Computed values

Formula, Symmetry, Case, Theory, Remark, Result, experiment
CuNi4Co2, No. 166, -, r2SCAN, "metallic, and in good metals electrons carry most of the heat", "bulk modulus divided by modulus of rigidity 2.23; longitudinal wave speed cL 6.05 km s⁻¹; transverse speed of sound 3.20 km s⁻¹; average sound speed v_avg 3.58 km s⁻¹; Debye characteristic temperature 484 K; κL,min 1.4 W/(m·K)", -
IrMnSrO6, No. 149, "neutral O vacancy (V_{O}), O-rich", r2SCAN+U, -, change in net magnetisation 2 μB, -
Zr18.3Hf6.3Si5.3Ti3.3O66.7 glass, -, -, r2SCAN with HSE06's shift, a learned potential made the glass, computed Tauc bandgap Eg 4.647 eV; refractive index (633 nm) 2.086, -
CoFe4Hf5, No. 123, -, r2SCAN, -, mean atomic volume 15.5 A^3/atom, -
SrCaNiSi, R3m, -, r2SCAN+rVV10, -, bare conduction-electron plasma energy Ep 3.47 eV; smallest eigenvalue of the unscreened plasma frequency tensor 1.52 eV; lowest volume plasmon energy Ep 11.14 eV; −ε′/ε″ (633 nm) 0.68; percentage of solar radiation absorbed by an opaque slab 40 %; VLT (10 nm film) 51 %, -
SnCaBa2Se4, No. 10, -, r2SCAN + SOC, -, undoped Seebeck coefficient at 900 K in the density-of-states scattering model -775 μV/K, -
BaMoO3(SeO3), P21/c, -, r2SCAN, -, average self-force constant of Ba 68 N/m; average self-force constant of Mo 798 N/m; average self-force constant of Se 543 N/m; average self-force constant of O 241 N/m, -
BaTe3, No. 113, "Br atom occupying a Te lattice site (Br_{Te}), site 4e at 0.2 0.7 0.5", HSE06, -, (0/+) thermodynamic transition level above the valence band edge 0.92 eV; donor ionization energy (0/+) 0.57 eV; acceptor ionization energy (-/0) 0.97 eV; (-/0) thermodynamic transition level below the conduction band edge 0.52 eV, -
"AlN(10-10) (P63mc) with a Hf5Si3(0001) (P63/mcm) overlayer, lattice match 2", -, -, r2SCAN+rVV10, -, shortest interfacial contact distance 2.02 Å; interface dipole Δ -0.180 eV, -
Cu3Ba2O6, No. 10, -, r2SCAN shifted to the HSE06 gap, -, long-wavelength refractive index 2.44; optical permittivity ε_opt 5.96; refractive index at a wavelength of 589 nm 3.24; long-wavelength Δn 1.002; birefringence (λ = 589 nm) 2.910; lowest photon energy with direct absorption coefficient α_dir ≥ 1 μm⁻¹ 1.68 eV, -
Ni6WTa, No. 25, -, PBEsol+DMFT at 600 K with a fixed double counting, -, "smaller of the magnetic-ion shares of the valence and conduction band edge states in DMFT, taken as 0 when no gap exists or a wide band sets it 0.00 %", -
VMnLi2Se4, No. 10, -, r2SCAN, -, formation energy -1.09 eV per atom, -
Mo2VO6, No. 136, -, r2SCAN, -, incompressibility 264 GPa, -
CeRb2I6, No. 14, -, r2SCAN+rVV10, -, energy above the convex hull 20 meV per atom; E_coh 3.16 eV per atom; density ρ 4.44 g/cm³; E_form (SOC) -1.514 eV per atom, -
tetragonal MoSrO4, -, -, LAK, -, lattice parameter a 5.436 Å; lattice parameter c 12.073 Å, "a = 5.36, c = 11.94 Å (scheelite)"
NaBrO3, No. 198, -, SCAN, -, incompressibility 36 GPa, "bulk modulus 30.8 GPa (298 K, adiabatic)"
Tl3La2NdTe6, C2/m, -, r2SCAN+rVV10, -, occupation n_5d per Nd atom 1.9; occupation n_5s per Te atom 1.7; band center ε_5s − E_VBM of occupied Te states -10.72 eV; occupation n_5p per Te atom 4.5; band center ε_5p − E_VBM of occupied Te states -2.23 eV, -
o-HfO2, No. 29, O vacancy paired with an Y atom occupying a Hf lattice site (V_{O}–Y_{Hf}), HSE06, -, total magnetic moment in charge state +2 1 μB; total magnetic moment in charge state +1 0 μB; total magnetic moment in charge state 0 1 μB; total magnetic moment in charge state -1 0 μB; total magnetic moment in charge state -3 0 μB, -
ZnCaSeS (11-21) surface, No. 156, -, r2SCAN, may be polar, surface energy σ 0.44 J/m², -
Al2Ca3Si2, No. 71, mobile electrons, HSE06 + SOC, -, Seebeck coefficient S at T = 600 K and doping concentration 1e+18 cm⁻³ -1 μV/K; Seebeck coefficient S at T = 600 K and doping concentration 1e+20 cm⁻³ 0 μV/K; Seebeck coefficient S at T = 600 K and doping concentration 1e+21 cm⁻³ 2 μV/K, -
Ni2Zr9P4, No. 127, -, r2SCAN, -, "perceptual lightness L* 75; CIELAB a* 1; yellowness (b*) 6; CIE 1976 a,b chroma 6", -
CuCaF4, No. 88, -, r2SCAN, -, conduction-band density-of-states effective mass 41 m0; effective density of states in the conduction band at 300 K 6.5e+21 cm⁻³; energy of the next same-spin conduction band above the lowest conduction band 3.28 eV; hole DOS effective mass 48 m0; effective density of states at the valence band edge at 300 K 8.4e+21 cm⁻³; ΔE to next VB (same spin) 0.00 eV, -
In2CuLiS4, No. 82, -, r2SCAN shifted to the HSE06 gap, -, computed blueshift of the absorption onset from the bandgap 0.02 eV; lowest photon energy with direct absorption coefficient α_dir ≥ 10 μm⁻¹ 3.09 eV; α at 589 nm (direct transitions only) 2.8 per μm; ideal PCE at 0.5 μm absorber thickness (direct transitions only) 21.9 %, -
K2SiP2, Ibam, -, r2SCAN+rVV10, -, elastic stiffness constant C44 4.7 GPa; elastic stiffness constant C55 14.9 GPa; elastic stiffness constant C66 11.9 GPa, -